Ba4ZnN in I4_1/a, tetragonal by r2SCAN meta-GGA → magnetic moment per formula unit 1.00 μB
CsRuHgAs in Cmcm, orthorhombic by r2SCAN meta-GGA → magnetic moment per formula unit 0.00 μB
Ho4CdS2 in Cmcm, orthorhombic by r2SCAN meta-GGA (remark: 4f moments left out) → magnetic moment per formula unit 0.00 μB
Na3Hg in P6_3/mmc, hexagonal by r2SCAN+rVV10 → magnetic moment per formula unit 0.00 μB